Simulation summary

Calculations on AlSiTe$_{3}$ (space group P$\bar{3}$1m) with r2SCAN+rVV10 yield a volume of the conventional unit cell of 291.6 Å³ and a number of atoms in the cell of 10.

With PBEsol, we obtain for Sn$_{2}$Rh (space group I4/mcm) a volume of the conventional unit cell of 232.5 Å³, a number of formula units Z of 4 and a volume per atom of 19.38 Å³.

Calculations on ordered PbS$_{0.5}$Te$_{0.5}$ (space group P4/mmm) with PBEsol yield a volume of the conventional unit cell (4 atoms) of 119.0 Å³.

With PET-OMat-S (machine-learned potential), we obtain for BiScSe (space group I4/mmm) a volume of the conventional unit cell of 306.8 Å³ and a number of formula units Z of 4.

With optB86b-vdW, we obtain for MoRe$_{2}$TaP$_{4}$ (space group P3m1) a volume of the conventional unit cell (8 atoms) of 117.4 Å³.

Calculations on BaSbO2Cl (space group Cmcm) with r²SCAN yield a volume of the conventional unit cell of 421.2 Å³ and a number of formula units Z of 4.

Calculations on HfSc$_{2}$Sr$_{3}$O$_{9}$ (space group P$\bar{3}$m1) with MACE-MPA-0 (machine-learned potential) yield a volume of the conventional unit cell of 211.9 Å³, a number of atoms in the cell of 15 and a volume per atom of 14.13 Å³.

With r2SCAN+rVV10, we obtain for Hf$_{2}$LuCsO$_{6}$ (space group P$\bar{1}$) a volume of the conventional unit cell (20 atoms) of 344.2 Å³.

Calculations on Sn$_{2}$AlCuEu$_{2}$ (space group P3m1) with r2SCAN+rVV10 yield a volume of the conventional unit cell of 146.4 Å³, a number of formula units Z of 1 and a volume per atom of 24.40 Å³.

Calculations on ordered MnIn$_{0.5}$Al$_{0.5}$ (space group P4/mmm) with HSE06 (remark: doubtful) yield a volume of the conventional unit cell (4 atoms) of 72.16 Å³.

With r2SCAN+rVV10, we obtain for monoclinic europium phosphate a volume of the conventional unit cell of 281.3 Å³ and a number of formula units Z of 4.

With r²SCAN, we obtain for YKP$_{2}$S$_{6}$ (space group P2$_{1}$) a volume of the conventional unit cell of 481.8 Å³ and a number of formula units Z of 2.

With PBEsol, we obtain for WNbO$_{4}$ (space group Pmn2$_{1}$) a volume of the conventional unit cell of 135.9 Å³ and a number of formula units Z of 2.

Calculations on WIn$_{2}$O$_{3}$ (space group P$\bar{1}$) with r²SCAN yield a volume of the conventional unit cell of 1229 Å³, a number of formula units Z of 12 and a volume per atom of 17.07 Å³.

With r2SCAN+rVV10, we obtain for HgAg$_{2}$GeTe$_{4}$ (space group P$\bar{4}$2c) a volume of the conventional unit cell (16 atoms) of 507.5 Å³.

With rVV10, we obtain for PbScPCl$_{2}$ (space group P$\bar{6}$m2) a volume of the conventional unit cell (5 atoms) of 171.1 Å³.

With SevenNet-l3i5 (machine-learned potential), we obtain for Co$_{2}$Fe$_{7}$ (space group P$\bar{3}$m1) a volume of the conventional unit cell (9 atoms) of 105.4 Å³.

Calculations on Si$_{4}$BC$_{4}$S (space group P$\bar{3}$m1) with r2SCAN+rVV10 yield a volume of the conventional unit cell of 221.8 Å³, a number of formula units Z of 2 and a volume per atom of 11.09 Å³.

With r²SCAN, we obtain for MoCrO$_{3}$ (space group R3c) a volume of the conventional unit cell (hexagonal axes, Z = 6) of 318.3 Å³.

Calculations on ordered GaTe$_{0.5}$Se$_{0.5}$ (space group P$\bar{6}$m2) with PBE+D3(BJ) yield a volume of the conventional unit cell of 216.2 Å³ and a number of atoms in the cell of 8.

With r²SCAN, we obtain for InBe$_{2}$AgTe$_{4}$ (space group I$\bar{4}$) a volume of the conventional unit cell of 442.6 Å³ and a number of atoms in the cell of 16.

Calculations on ZnNi$_{2}$Sc$_{2}$ (space group P4/mbm) with r²SCAN yield a volume of the conventional unit cell (10 atoms) of 157.9 Å³.

Calculations on SnNiSb$_{2}$ (space group Immm) with r²SCAN yield a volume of the conventional unit cell of 764.8 Å³ and a number of atoms in the cell of 32.

Calculations on silver (space group R$\bar{3}$m) with PBEsol yield a volume of the conventional unit cell (hexagonal axes) of 150.0 Å³ and a number of atoms in the cell of 9.

Calculations on GaPd$_{3}$Ca$_{2}$ (space group R$\bar{3}$m) with HSE06 yield a volume of the conventional unit cell (hexagonal axes) of 342.8 Å³ and a number of formula units Z of 3.

Calculations on SnMgK$_{2}$Te$_{4}$ (space group I$\bar{4}$2m) with PBEsol yield a volume of the conventional unit cell of 525.1 Å³, a number of atoms in the cell of 16 and a volume per atom of 32.82 Å³.

With LAK, we obtain for TiWAs (space group P-62m) a volume of the conventional unit cell (9 atoms) of 142.0 Å³.

With SevenNet-0+D3(BJ) (machine-learned potential), we obtain for PbGa$_{2}$Br$_{6}$ (space group R3) a volume of the conventional unit cell (hexagonal axes) of 879.4 Å³ and a number of formula units Z of 3.

Calculations on AuAg2 (space group C2/m) with HSE06 yield a volume of the conventional unit cell (6 atoms) of 105.6 Å³ and a volume per atom of 17.59 Å³.

Calculations on Al$_{2}$NbC$_{3}$ (space group R$\bar{3}$m) with r2SCAN+rVV10 yield a volume of the conventional unit cell (hexagonal axes, Z = 12) of 809.3 Å³ and a volume per atom of 11.24 Å³.

With PBEsol, we obtain for ordered In$_{0.25}$Ga$_{0.75}$P (space group Amm2) a volume of the conventional unit cell of 342.1 Å³, a number of atoms in the cell of 16 and a volume per atom of 21.38 Å³.

Calculations on Sr$_{3}$H$_{12}$B$_{2}$ (space group Immm) with r²SCAN yield a volume of the conventional unit cell of 368.9 Å³ and a number of atoms in the cell of 34.